We ran r²SCAN on tetragonal Ba₂InSn₇ (space group P4̄m2, tetragonal) and found that its modulus of rigidity is 8.6 GPa, its Young's modulus E is 24.1 GPa, its transverse contraction ratio is 0.40, its density is 6.24 g/cm^3, its bulk modulus under hydrostatic loading is 40.0 GPa and its universal anisotropic index is 3.4.

We ran r²SCAN on tetragonal Ca₃PdAg₂ (space group P4/mmm, tetragonal) and found that its modulus of rigidity is 21.2 GPa, its Young's modulus E is 55.2 GPa, its transverse contraction ratio is 0.30, its density is 5.14 g/cm^3, its bulk modulus under hydrostatic loading is 46.0 GPa and its universal anisotropic index is 0.05.